Computed values

Within r²SCAN, LaRh3Zn2 in P6/mmm, no. 191 is found to have a volume of the conventional unit cell of 103.6 Å³ and a number of formula units Z of 1. Within r2SCAN+U, Ba3ZnPu2O9 in P-3m1, no. 164 is found to have a unit cell volume of 230.7 Å³, a number of formula units Z of 1 and a volume per atom of 15.38 Å³. Within r2SCANh, ZrBe8Sn7As12P4 in P1, no. 1 is found to have a unit cell volume of 689.9 Å³ and a number of formula units Z of 1. SrYCuSeTe2 in Cmcm, no. 63 was studied in r²SCAN, where its unit-cell volume equals 666.0 Å³ and its number of formula units Z equals 4. Within SevenNet-l3i5 (machine-learned potential), Ta2VPd9 in P4/mmm is found to have a cell volume V of 184.1 Å³ and a number of formula units Z of 1. Within HSE06, Sc3Ru2Ni in P4/mmm, no. 123 is found to have a unit cell volume (6 atoms) of 96.39 Å³ and a volume per atom of 16.06 Å³. ordered HgTe0.5Se0.25S0.25 in I-42m, no. 121 was studied in r2SCANh, where its unit cell volume (16 atoms) equals 499.4 Å³. Ni9ZnGa2 in P4/mmm, no. 123 was studied in PBEsol, where its volume of the unit cell (12 atoms) equals 131.6 Å³. chalcopyrite magnesium germanium diarsenide was studied in PBE+D3(BJ), where its unit cell volume (Z = 4) equals 397.4 Å³ and its volume per atom equals 24.84 Å³. cubic zinc monoselenide was studied in PET-OMat-S (machine-learned potential), where its conventional cell volume equals 189.1 Å³, its number of atoms in the cell equals 8 and its volume per atom equals 23.64 Å³. PbHg3S4 in R3m, no. 160 was studied in PBEsol, where its volume of the conventional unit cell (hexagonal axes, Z = 3) equals 660.4 Å³. Within PBEsol, Ga7N3Sb2As2 in P1, no. 1 is found to have a cell volume V (Z = 1) of 253.9 Å³ and a volume per atom of 18.13 Å³.